Calculated properties

1. YIr2Si2 (space group I4/mmm): DFT-r2SCAN conventional cell volume (10 atoms) 163.9 Å³, volume per atom 16.39 Å³
2. UFe2SiC (space group Cmcm): DFT-r2SCAN cell volume (20 atoms) 273.8 Å³, volume per atom 13.69 Å³
3. Ta2W3Mo (space group Cmmm): DFT-r2SCAN cell volume V 394.3 Å³, number of formula units Z 4, volume per atom 16.43 Å³
4. cubic Laves phase HoPt₂: DFT-r2SCAN volume of the unit cell (24 atoms) 441.4 Å³
5. Mo₂NiRh (space group Cmmm): DFT-HSE06 unit cell volume 108.5 Å³, number of atoms in the cell 8, volume per atom 13.57 Å³
6. W₂CoB₂ (space group Immm): r²SCAN+rVV10 volume of the conventional unit cell (10 atoms) 101.0 Å³, volume per atom 10.10 Å³
7. scacchite (MnCl₂) (space group R-3m): r²SCAN+U+rVV10 unit cell volume (hexagonal axes) 205.7 Å³, number of formula units Z 3
8. Fr₂NaFeCl₆ (space group Fm-3m): DFT-PBEsol volume of the unit cell 1104 Å³, number of atoms in the cell 40, volume per atom 27.61 Å³